Simulation summary

* TaW3 (space group Immm): PBEsol + spin-orbit coupling ħω_ph at 50% of cumulative ρ(77 K) 19 meV
* PrZn2Al2 (space group I4/mmm): r2SCAN meta-GGA ħω_ph at 50% of cumulative ρ(77 K) 13 meV
* Sn$_3$Zr$_5$N (space group P6$_3$/mcm, no. 193): PBEsol + spin-orbit coupling ħω_ph at 50% of cumulative ρ(77 K) 13 meV
* YCu2Ge2 (space group I4/mmm): r2SCAN meta-GGA ħω_ph at 50% of cumulative ρ(77 K) 12 meV
* NiLaSi$_2$ (space group Cmcm, no. 63): r2SCAN meta-GGA ħω_ph at 50% of cumulative ρ(77 K) 16 meV
* Ni3S2 (space group R32): r2SCAN meta-GGA ħω_ph at 50% of cumulative ρ(77 K) 19 meV
* hexagonal Laves phase Ir$_2$Mg: PBEsol + spin-orbit coupling ħω_ph at 50% of cumulative ρ(77 K) 12 meV
* Sn$_5$Te$_6$ (space group R$\bar{3}$m, no. 166): PBEsol + spin-orbit coupling ħω_ph at 50% of cumulative ρ(77 K) 7.1 meV